formula & space group & functional & result \\
\hline
PbPo & F$\bar{4}$3m, No. 216 & PET-MAD-S 1.6 (machine-learned potential) & volume of the unit cell 399.7 Å³; number of atoms in the cell 8 \\
NbCr$_7$Cs$_{24}$O$_{28}$ & P1, No. 1 & hybrid DFT (HSE06) & volume of the unit cell 1450 Å³; number of formula units Z 1 \\
Ga$_3$InSb$_2$As$_2$ & Amm2, No. 38 & DFT (LDA) & volume of the unit cell 420.6 Å³; number of formula units Z 2; volume per atom 26.28 Å³ \\
BaSrZn$_2$SiAl & P3m1, No. 156 & DFT-PBEsol & volume of the unit cell (6 atoms) 155.1 Å³ \\
BiZrLu & P4/nmm, No. 129 & WC & volume of the unit cell (6 atoms) 150.4 Å³ \\
AlBNP & P3m1, No. 156 & DFT (LDA) & volume of the unit cell 45.02 Å³; number of formula units Z 1; volume per atom 11.26 Å³ \\
Pa$_2$CaN$_4$ & Cmcm, No. 63 & DFT (r2SCAN) & volume of the unit cell 436.8 Å³; number of formula units Z 4 \\
TcLiRb$_2$O$_4$ & I$\bar{4}$, No. 82 & hybrid DFT (HSE06) & volume of the unit cell (16 atoms) 270.3 Å³ \\